Simulation summary

HfIr3B4 [P6_3/m, hexagonal]; r2SCAN + SOC (remark: The undoped crystal's own electrons and holes change the coefficient by 10 μV/K or more up to 10²¹ per cm³ at 300 K, up to 10²¹ at 600 K and up to 10²¹ at 900 K, and the second set's often at heavier doping and lower temperature too. Those values, of which some even have their sign reversed, hang on the overlap, and on giving electrons and holes the same relaxation time. r2SCAN can close a real gap. HSE06 gives these bands no gap); undoped conductivity over relaxation time (a, 300 K) 97 ×10¹⁸ per Ω m s; undoped conductivity over relaxation time (a, 600 K) 88 ×10¹⁸ per Ω m s; undoped conductivity over relaxation time (a, 900 K) 81 ×10¹⁸ per Ω m s; undoped conductivity over relaxation time (c, 300 K) 290 ×10¹⁸ per Ω m s; undoped conductivity over relaxation time (c, 600 K) 270 ×10¹⁸ per Ω m s; undoped conductivity over relaxation time (c, 900 K) 250 ×10¹⁸ per Ω m s